First-principles data

Ge$_2$HfSi$_6$Ti$_3$ [C2], Vac$_{Ge}^{0}$ (10-fold site), 36-atom simulation cell, with respect to the elemental phases / r2SCAN+SOC (remark: doubtful: it includes the strain energy of another functional's geometry) / formation energy: 2.0 eV
Bi$_2$MgSn [I-42d] / r2SCAN+rVV10 (remark: with most of the surface rearranged) / share of the equilibrium shape on {001}: 0.9 %
eulytite (bismuth orthosilicate), Vac$_{Si}^{0}$, Si-rich chemical potentials / r2SCAN / formation energy: 12.6 eV
amorphous B37H30N25C8 at 2.038 g/cm³ / r2SCAN+rVV10 (remark: a learned potential made the glass) / electronic dielectric constant: 4.42 / static dielectric constant: 6.76
amorphous 81SiO$_2$–19Li$_2$O (mol%) / r2SCAN+rVV10 (remark: a learned potential made the glass) / density: 2.307 g/cm³ / Young's modulus: 62.243 GPa / mean coordination of the cations: 3.894 / mean bond length: 1.732 Å / formation energy: -2.850 eV/atom
Pt$_3$Ru$_2$V$_3$ [Immm] / r2SCAN / formation energy: -0.4 eV per atom
Ru$_2$Y$_2$Zn$_3$ [C2/m] / r2SCAN / reflectance (450 nm): 54 % / reflectance (550 nm): 52 % / reflectance (633 nm): 54 % / reflectance (650 nm): 54 %
LiO$_8$W$_2$Yb [P2/c] / r2SCAN / mean Bader basin volume (Li): 3.4 Å³ / mean Bader basin volume (Yb): 12.2 Å³ / mean Bader basin volume (W): 9.0 Å³ / mean Bader basin volume (O): 13.7 Å³
GeO$_6$Pd$_2$ [C2/m] / r2SCAN + spin-orbit coupling / undoped conductivity over relaxation time (best conducting, 900 K): 0.0013 ×10¹⁸ per Ω m s / undoped conductivity over relaxation time (second, 900 K): 0.00076 ×10¹⁸ per Ω m s / undoped conductivity over relaxation time (third, 900 K): 0.00051 ×10¹⁸ per Ω m s
Sb$_4$Se$_3$Te$_3$ [Cm] / r2SCAN + spin-orbit coupling (remark: The undoped crystal's own electrons and holes change the coefficient by 10 μV/K or more up to 10¹⁸ per cm³ at 300 K, up to 10¹⁹ at 600 K and up to 10²⁰ at 900 K, and the second set's often at heavier doping and lower temperature too. Those values hang on the gap, and on giving electrons and holes the same relaxation time. r2SCAN usually makes a gap too narrow. HSE06 gives these bands a gap of 0.06 eV) / undoped conductivity over relaxation time (third, 300 K): 0.15 ×10¹⁸ per Ω m s / undoped conductivity over relaxation time (third, 600 K): 0.49 ×10¹⁸ per Ω m s / undoped conductivity over relaxation time (third, 900 K): 1.2 ×10¹⁸ per Ω m s
C$_7$H$_8$O$_2$Te [P-1] / rVV10 (remark: without LO-TO splitting) / highest zone-center phonon frequency: 3145 cm⁻¹
S$_3$SnZr [Pnma] / r2SCAN+rVV10 / isochoric specific heat at 298 K: 0.374 J/(g K)
Ba$_2$K$_3$NpS$_6$ [C2/m] / r2SCAN+rVV10 / net magnetic moment: 0.0 μB per atom
NbSn$_2$Ti$_5$ [P-4m2] / r2SCAN / mean Bader basin volume (Ti): 13.9 Å³ / mean Bader basin volume (Nb): 21.5 Å³ / mean Bader basin volume (Sn): 27.5 Å³
C$_2$MgO$_6$Sn [R-3] / r2SCAN / bulk modulus: 92 GPa
KTlHfF6 [P312] / PET-MAD-S 1.6 (machine-learned potential) / lowest optical phonon at the zone centre (negative if imaginary): -41.47 cm⁻¹
Ba$_3$Se$_7$Th [Imm2] / r2SCAN and r2SCAN+rVV10 / electronic permittivity: 5.92 / ionic permittivity: 6.08 / refractive index: 2.43 / birefringence: 0.059 / reflectance below the gap: 0.174 / electronic polarisability: 51.4 Å³ per formula unit
Re$_4$Si$_7$ [Cm] / optB88-vdW / formation energy: -0.3 eV per atom
nickel metavanadate [P-31m] / HSE06 / sizes of the largest moments within atomic spheres (Ni): 1.71 μB
Al$_6$ScY [P-6m2] / r2SCAN / colour CIELAB (L*): 81 / colour CIELAB (a*): 1 / colour CIELAB (b*): -2 / colour CIELAB (C*): 2
Sb$_3$Te$_4$Y$_8$ [C2/m] / r2SCAN+rVV10 / resistivity times mean free path along worst axis: 38.5 ×10⁻¹⁶ Ω m²
Sc3Ge4 [Cmcm] / r2SCAN / bulk modulus: 91 GPa
a-Si$_{42}$Se$_{58}$ / r2SCAN with HSE06's shift (remark: a learned potential made the glass) / refractive index at 1550 nm: 2.234
chromium(II) chloride [Pnnm] / r2SCAN+U / vibrational free energy (50 K): 32 meV/atom / vibrational free energy (100 K): 27 meV/atom / vibrational free energy (200 K): 7 meV/atom / vibrational free energy (298 K): -24 meV/atom / vibrational free energy (600 K): -162 meV/atom / vibrational free energy (1000 K): -404 meV/atom